Simulation summary

Task: estimate the HSE06 result for In on Al's site in amorphous Al2O3 (mean over sites) (remark: this method missed its lab check; a learned potential made the glass).
Answer: vertical level above valence band (charge -1 to 0) 2.95 eV, vertical level below conduction band (charge -1 to 0) 2.52 eV, vertical level above valence band (charge -2 to -1) 2.18 eV and vertical level below conduction band (charge -2 to -1) 3.28 eV

Task: estimate the HSE06 result for Al on Y's site in amorphous Y2O3 (mean over sites) (remark: this method missed its lab check; a learned potential made the glass; only 2 of 6 sites gave a value).
Answer: vertical level above valence band (charge +1 to 0) 2.52 eV and vertical level below conduction band (charge +1 to 0) 2.79 eV

Task: estimate the HSE06 result for the Te_Si defect in glassy SiNO (atomic ratio Si:N:O = 36.4:18.2:45.5) (mean over sites) (remark: this method missed its lab check in oxides; a learned potential made the glass; HSE06 spreads holes too much in silica; only 1 of 6 sites gave a value).
Answer: vertical level above valence band (charge +1 to +2) -1.54 eV and vertical level below conduction band (charge +1 to +2) 6.86 eV

Task: estimate the HSE06 result for Cl on O's site in amorphous La2Hf2O7 (mean over sites) (remark: this method missed its lab check; a learned potential made the glass; only 1 of 6 sites gave a value).
Answer: vertical level above valence band (charge 0 to -1) 5.03 eV, vertical level below conduction band (charge 0 to -1) 0.31 eV, vertical level above valence band (charge -1 to 0) 3.53 eV and vertical level below conduction band (charge -1 to 0) 1.88 eV

Q: What does HSE06 give for the W_Te defect in glassy TeO (atomic ratio Te:O = 33.3:66.7) (mean over sites) (remark: this method missed its lab check; a learned potential made the glass)?
A: The vertical level above valence band (charge +1 to +2) is 1.62 eV and the vertical level below conduction band (charge +1 to +2) is 2.31 eV.

Task: estimate the HSE06 result for the Os_Mg defect in glassy AlMgO (atomic ratio Al:Mg:O = 28.6:14.3:57.1) (mean over sites) (remark: this method missed its lab check; a learned potential made the glass; often inside a band).
Answer: vertical level above valence band (charge +2 to +3) -0.35 eV, vertical level below conduction band (charge +2 to +3) 5.53 eV, vertical level above valence band (charge 0 to -1) 5.48 eV and vertical level below conduction band (charge 0 to -1) -0.28 eV

Q: What does HSE06 give for the Ta_La defect in glassy LaSiO (atomic ratio La:Si:O = 18.2:18.2:63.6) (mean over sites) (remark: this method missed its lab check; a learned potential made the glass; only 3 of 6 sites gave a value)?
A: The vertical level above valence band (charge +1 to 0) is 5.78 eV, the vertical level below conduction band (charge +1 to 0) is 0.02 eV, the vertical level above valence band (charge 0 to -1) is 6.09 eV and the vertical level below conduction band (charge 0 to -1) is -0.16 eV.

Task: estimate the HSE06 result for the Si_Hf defect in glassy HfO (atomic ratio Hf:O = 33.3:66.7) (mean over sites) (remark: this method missed its lab check; a learned potential made the glass; only 1 of 6 sites gave a value).
Answer: vertical level above valence band (charge -1 to -2) 5.42 eV and vertical level below conduction band (charge -1 to -2) 0.01 eV

Q: What does HSE06 give for the Os_Si defect in glassy SiO (atomic ratio Si:O = 33.3:66.7) (mean over sites) (remark: this method missed its lab check; a learned potential made the glass; HSE06 spreads holes too much in silica)?
A: The vertical level above valence band (charge 0 to -1) is 6.02 eV, the vertical level below conduction band (charge 0 to -1) is 1.47 eV, the vertical level above valence band (charge -1 to 0) is 3.21 eV, the vertical level below conduction band (charge -1 to 0) is 4.28 eV, the vertical level above valence band (charge -2 to -1) is 5.20 eV and the vertical level below conduction band (charge -2 to -1) is 2.30 eV.

Q: What does HSE06 give for holes trapped by the film itself in amorphous ZnSnO3 (mean over sites) (remark: this method missed its lab check; a learned potential made the glass)?
A: The vertical level above valence band (charge +1 to 0) is 2.29 eV and the vertical level below conduction band (charge +1 to 0) is 0.21 eV.

Q: What does HSE06 give for the Brᵢ defect in glassy ZrO (atomic ratio Zr:O = 33.3:66.7) (mean over sites) (remark: this method missed its lab check; a learned potential made the glass)?
A: The vertical level above valence band (charge 0 to +1) is 0.17 eV, the vertical level below conduction band (charge 0 to +1) is 4.98 eV, the vertical level above valence band (charge 0 to -1) is 3.11 eV and the vertical level below conduction band (charge 0 to -1) is 2.09 eV.

Task: estimate the HSE06 result for the S_O defect in glassy ZrAlO (atomic ratio Zr:Al:O = 18.2:18.2:63.6) (mean over sites) (remark: this method missed its lab check; a learned potential made the glass).
Answer: vertical level above valence band (charge +1 to +2) 0.10 eV, vertical level below conduction band (charge +1 to +2) 5.17 eV, vertical level above valence band (charge +1 to 0) 3.27 eV, vertical level below conduction band (charge +1 to 0) 2.00 eV, vertical level above valence band (charge 0 to +1) 0.22 eV and vertical level below conduction band (charge 0 to +1) 5.05 eV

Q: What does HSE06 give for the Auᵢ defect in glassy LaO (atomic ratio La:O = 40:60) (mean over sites) (remark: this method missed its lab check; a learned potential made the glass)?
A: The vertical level above valence band (charge +3 to +2) is 3.74 eV, the vertical level below conduction band (charge +3 to +2) is 0.99 eV, the vertical level above valence band (charge +2 to +1) is 2.58 eV, the vertical level below conduction band (charge +2 to +1) is 2.18 eV, the vertical level above valence band (charge 0 to +1) is 1.27 eV and the vertical level below conduction band (charge 0 to +1) is 3.46 eV.

Task: estimate the HSE06 result for interstitial H in amorphous HfSiO4 (mean over sites) (remark: this method missed its lab check; a learned potential made the glass; only 5 of 12 sites gave a value).
Answer: vertical level above valence band (charge 0 to +1) 3.13 eV and vertical level below conduction band (charge 0 to +1) 2.84 eV

Task: estimate the HSE06 result for the Co_Ge defect in glassy GeO (atomic ratio Ge:O = 33.3:66.7) (mean over sites) (remark: this method missed its lab check; a learned potential made the glass).
Answer: vertical level above valence band (charge -2 to -1) 3.48 eV and vertical level below conduction band (charge -2 to -1) 1.75 eV

Task: estimate the HSE06 result for the B_Si defect in glassy HfSiNO (atomic ratio Hf:Si:N:O = 18.2:18.2:18.2:45.5) (mean over sites) (remark: this method missed its lab check in oxides; a learned potential made the glass).
Answer: vertical level above valence band (charge 0 to -1) 2.27 eV and vertical level below conduction band (charge 0 to -1) 2.13 eV

Task: estimate the HSE06 result for the C_O defect in glassy InGaZnO (atomic ratio In:Ga:Zn:O = 14.3:14.3:14.3:57.1) (mean over sites) (remark: this method missed its lab check; a learned potential made the glass).
Answer: vertical level above valence band (charge -2 to -1) 1.35 eV and vertical level below conduction band (charge -2 to -1) 1.34 eV

Task: estimate the HSE06 result for Cl on O's site in amorphous Si2N2O (mean over sites) (remark: this method missed its lab check in oxides; a learned potential made the glass; only 1 of 6 sites gave a value).
Answer: vertical level above valence band (charge +1 to 0) 4.86 eV, vertical level below conduction band (charge +1 to 0) 0.27 eV, vertical level above valence band (charge -1 to 0) 0.69 eV and vertical level below conduction band (charge -1 to 0) 3.93 eV

Task: estimate the HSE06 result for the Auᵢ defect in glassy TiO (atomic ratio Ti:O = 33.3:66.7) (mean over sites) (remark: this method missed its lab check; a learned potential made the glass; only 1 of 6 sites gave a value).
Answer: vertical level above valence band (charge 0 to +1) 2.50 eV, vertical level below conduction band (charge 0 to +1) 1.69 eV, vertical level above valence band (charge 0 to -1) 4.07 eV and vertical level below conduction band (charge 0 to -1) 0.11 eV

Q: What does HSE06 give for Ba on Si's site in amorphous Si3N4 (mean over sites) (remark: this method missed its lab check in oxides; a learned potential made the glass; only 1 of 6 sites gave a value)?
A: The vertical level above valence band (charge 0 to -1) is 1.98 eV and the vertical level below conduction band (charge 0 to -1) is 2.46 eV.

Task: estimate the HSE06 result for the P_Al defect in glassy AlHfO (atomic ratio Al:Hf:O = 25:12.5:62.5) (mean over sites) (remark: this method missed its lab check; a learned potential made the glass).
Answer: vertical level above valence band (charge -1 to 0) 2.18 eV and vertical level below conduction band (charge -1 to 0) 3.55 eV

Task: estimate the HSE06 result for holes trapped by the film itself in glassy ZrSiO (atomic ratio Zr:Si:O = 16.7:16.7:66.7) (mean over sites) (remark: this method missed its lab check; a learned potential made the glass; only 2 of 6 sites gave a value).
Answer: vertical level above valence band (charge +2 to +1) 5.25 eV and vertical level below conduction band (charge +2 to +1) 0.30 eV